Task: estimate the r2SCAN+rVV10 result for tetragonal Ba4BiAsO (I4mm).
Answer: second-order elastic constant C11 65.6 GPa, second-order elastic constant C12 27.0 GPa, second-order elastic constant C13 22.0 GPa, second-order elastic constant C33 63.7 GPa, second-order elastic constant C44 17.3 GPa and second-order elastic constant C66 24.8 GPa

Task: estimate the r2SCAN result for cubic MgTiCo2 (Fm-3m).
Answer: second-order elastic constant C11 212 GPa, second-order elastic constant C12 66.0 GPa and second-order elastic constant C44 76.7 GPa

Task: estimate the r2SCAN result for orthorhombic LaY2RhAl3Si2 (Amm2).
Answer: second-order elastic constant C11 188 GPa, second-order elastic constant C12 62.4 GPa, second-order elastic constant C13 69.6 GPa, second-order elastic constant C22 168 GPa, second-order elastic constant C23 45.4 GPa and second-order elastic constant C33 154 GPa

Q: What does r2SCAN give for orthorhombic MgO (Ibam)?
A: The second-order elastic constant C44 is 126 GPa, the second-order elastic constant C55 is 109 GPa and the second-order elastic constant C66 is 39.2 GPa.

Q: What does r2SCAN+U give for monoclinic SrLaCrSnO6 (Pc)?
A: The second-order elastic constant C11 is 295 GPa, the second-order elastic constant C12 is 124 GPa, the second-order elastic constant C13 is 130 GPa, the second-order elastic constant C22 is 270 GPa, the second-order elastic constant C23 is 98.0 GPa and the second-order elastic constant C33 is 294 GPa.

Task: estimate the r2SCAN result for tetragonal BaIrZnIn2 (P4/mmm).
Answer: second-order elastic constant C11 195 GPa, second-order elastic constant C12 17.6 GPa, second-order elastic constant C13 15.2 GPa, second-order elastic constant C33 161 GPa, second-order elastic constant C44 18.3 GPa and second-order elastic constant C66 12.5 GPa

Task: estimate the r2SCAN result for orthorhombic YNiCu2 (Cmcm).
Answer: second-order elastic constant C44 28.0 GPa, second-order elastic constant C55 57.1 GPa and second-order elastic constant C66 35.9 GPa

Q: What does r2SCAN give for monoclinic HfZrC (C2/m)?
A: The second-order elastic constant C44 is 128 GPa, the second-order elastic constant C55 is 91.2 GPa, the second-order elastic constant C66 is 26.4 GPa, the second-order elastic constant C15 is 25.8 GPa, the second-order elastic constant C25 is 9.3 GPa and the second-order elastic constant C35 is -69.1 GPa.

Task: estimate the r2SCAN result for monoclinic AgGa(SeO4)2 (C2/m).
Answer: second-order elastic constant C11 89.9 GPa, second-order elastic constant C12 49.9 GPa, second-order elastic constant C13 27.8 GPa, second-order elastic constant C22 185 GPa, second-order elastic constant C23 41.7 GPa and second-order elastic constant C33 66.7 GPa

Task: estimate the r2SCAN+rVV10 result for monoclinic Ba3Bi2Se6 (C2/m).
Answer: second-order elastic constant C46 4.6 GPa

Q: What does r2SCAN+rVV10 give for monoclinic Ge2TeS2 (Cc)?
A: The second-order elastic constant C11 is 16.0 GPa, the second-order elastic constant C12 is 12.4 GPa, the second-order elastic constant C13 is 8.3 GPa, the second-order elastic constant C22 is 16.9 GPa, the second-order elastic constant C23 is 2.0 GPa and the second-order elastic constant C33 is 9.9 GPa.

Q: What does r2SCAN+rVV10 give for monoclinic Ba2SrAl2P4 (C2/m)?
A: The second-order elastic constant C44 is 19.3 GPa, the second-order elastic constant C55 is 22.3 GPa, the second-order elastic constant C66 is 35.1 GPa, the second-order elastic constant C15 is 5.5 GPa, the second-order elastic constant C25 is 0.9 GPa and the second-order elastic constant C35 is 11.8 GPa.